Simulation summary

* orthorhombic SnAg₆Sb (Pmm2): r²SCAN average Bader volume of Ag 18.1 Å3, average Bader volume of Sn 21.1 Å3, average Bader volume of Sb 23.3 Å3
* tetragonal Rh₅MnTi₄ (P4/mmm): r²SCAN average Bader volume of Ti 9.4 Å3, average Bader volume of Mn 11.3 Å3, average Bader volume of Rh 19.5 Å3
* rhombohedral ZrK₂I₆ (R3̄): r2SCAN+rVV10 average Bader volume of K 24.5 Å3, average Bader volume of Zr 14.1 Å3, average Bader volume of I 51.0 Å3
* triclinic Rb₂BiCl₅O₂₀ (P1̄): r²SCAN average Bader volume of Rb 26.9 Å3, average Bader volume of Bi 16.9 Å3, average Bader volume of Cl 5.3 Å3, average Bader volume of O 16.3 Å3
* tetragonal PtLaCa (P4/mmm): r²SCAN average Bader volume of Ca 23.5 Å3, average Bader volume of La 30.7 Å3, average Bader volume of Pt 45.7 Å3
* monoclinic PtNiTe₄ (P2/m): r2SCAN+rVV10 average Bader volume of Ni 12.8 Å3, average Bader volume of Pt 20.7 Å3, average Bader volume of Te 27.3 Å3
* orthorhombic tin ditelluride (Pbca): r2SCAN+rVV10 average Bader volume of Sn 26.8 Å3, average Bader volume of Te 40.3 Å3
* cubic Hg₃Se₂Cl₂ (I2₁3): r2SCAN+rVV10 average Bader volume of Hg 23.5 Å3, average Bader volume of Se 29.6 Å3, average Bader volume of Cl 28.0 Å3
* triclinic Fe₂Ti₃SbP₆O₂₄ (P1): r2SCAN+U average Bader volume of Fe 11.1 Å3, average Bader volume of Ti 7.4 Å3, average Bader volume of Sb 16.0 Å3, average Bader volume of P 2.8 Å3, average Bader volume of O 15.2 Å3
* Ba4RhTi3O12 (P3m1): r²SCAN average Bader volume of Ba 21.3 Å3, average Bader volume of Rh 10.6 Å3, average Bader volume of Ti 6.9 Å3, average Bader volume of O 12.4 Å3
* tetragonal CuPt₄Ca₂Sb₃ (P4̄m2): r²SCAN average Bader volume of Ca 14.5 Å3, average Bader volume of Pt 25.5 Å3, average Bader volume of Cu 14.8 Å3, average Bader volume of Sb 22.2 Å3
* trigonal Al₂NiSi (P3̄m1): r²SCAN average Bader volume of Ni 21.4 Å3, average Bader volume of Al 7.7 Å3, average Bader volume of Si 23.6 Å3
* monoclinic Bi₄Te₂O₁₆I₂Cl₂ (Cc): r²SCAN average Bader volume of Bi 18.2 Å3, average Bader volume of Te 8.6 Å3, average Bader volume of I 18.0 Å3, average Bader volume of Cl 29.7 Å3, average Bader volume of O 15.1 Å3
* hexagonal Zn₂Ir₃Mg₃B (P6̄2m): r²SCAN average Bader volume of Mg 5.0 Å3, average Bader volume of Ir 22.5 Å3, average Bader volume of Zn 16.5 Å3, average Bader volume of B 7.0 Å3
* tetragonal Pd₁₂Mg₃Te (P4/mmm): r²SCAN average Bader volume of Mg 5.4 Å3, average Bader volume of Pd 17.8 Å3, average Bader volume of Te 18.5 Å3
* monoclinic BaSbBr (P2₁/m): r2SCAN+rVV10 average Bader volume of Ba 27.4 Å3, average Bader volume of Sb 36.9 Å3, average Bader volume of Br 37.2 Å3
* tetragonal RuRb₃Cl₇ (P4/mbm): r2SCAN+rVV10 average Bader volume of Rb 28.5 Å3, average Bader volume of Ru 12.3 Å3, average Bader volume of Cl 31.3 Å3
* LaY2Mg2 (Cmcm): r²SCAN average Bader volume of La 32.9 Å3, average Bader volume of Y 27.7 Å3, average Bader volume of Mg 31.3 Å3
* Gd2Sn2O7 (Fd-3m): r²SCAN average Bader volume of Gd 14.5 Å3, average Bader volume of Sn 10.0 Å3, average Bader volume of O 13.5 Å3
* orthorhombic GaSr₂N (Pnma): r2SCAN+rVV10 average Bader volume of Sr 20.6 Å3, average Bader volume of Ga 37.5 Å3, average Bader volume of N 17.9 Å3
* ScCuBi2 (P4/nmm): r²SCAN average Bader volume of Sc 13.3 Å3, average Bader volume of Cu 16.4 Å3, average Bader volume of Bi 31.0 Å3
* monoclinic hafnium pyroarsenate (P2₁/c): r²SCAN average Bader volume of Hf 9.9 Å3, average Bader volume of As 7.7 Å3, average Bader volume of O 17.4 Å3
* cubic In₂Ca₆NS (Fm3̄m): r2SCAN+rVV10 average Bader volume of Ca 15.8 Å3, average Bader volume of In 60.7 Å3, average Bader volume of N 20.1 Å3, average Bader volume of S 31.2 Å3
* orthorhombic SnPbS₃ (Pnma): r2SCAN+rVV10 average Bader volume of Pb 24.5 Å3, average Bader volume of Sn 14.6 Å3, average Bader volume of S 26.2 Å3